| Formula | Space group | Method | Remark | Net moment per formula unit [μB] |
|---|---|---|---|---|
| Cu$_{2}$Si$_{2}$As$_{3}$P | P2$_{1}$/m | r²SCAN | - | 0.00 |
| gamma′-Ni$_{3}$Ga | - | AM05 | - | 0.72 |
| La$_{4}$IrGe$_{3}$ | Pmm2 | r²SCAN | - | 0.84 |
| PbMnCl$_{4}$ | I4$_{1}$/amd | r²SCAN+U+rVV10 | - | 0.00 |
| Ni$_{5}$In | P$\bar{6}$2m | HSE06 | another spin order may be lower | 3.34 |
| ScBiFe2O6 | P4/mmm | PBE | another spin order may be lower | 5.00 |
| Ni$_{8}$Al | I4/mmm | PBEsol+SOC | - | 2.78 |
| Mg$_{4}$Au$_{5}$Sn$_{4}$ | P$\bar{4}$3m | PBE | - | 0.00 |
| Ta$_{4}$SeS | P4/nmm | r²SCAN+D4 | - | 0.00 |
| BaBe$_{2}$B$_{2}$O$_{6}$ | P4$_{2}$/nmc | r²SCAN | - | 0.00 |
| LaCrSe3 | Pnma | r²SCAN | - | 0.00 |
| H$_{4}$CuO$_{2}$F$_{2}$ | C2/m | HSE06 | other calculations of this phase find no net moment | 1.00 |
| TiVO$_{4}$ | I4$_{1}$md | revPBE | - | 1.00 |
| NaLaO$_{2}$ (sodium lanthanum oxide) | R$\bar{3}$m | HSE06 | - | 0.00 |
| HgInSb | P6$_{3}$/mmc | r²SCAN+rVV10 | - | 0.00 |
| Tl$_{4}$Cu$_{3}$F$_{12}$ | R$\bar{3}$ | r²SCAN | the magnetic order is undecided | 0.00 |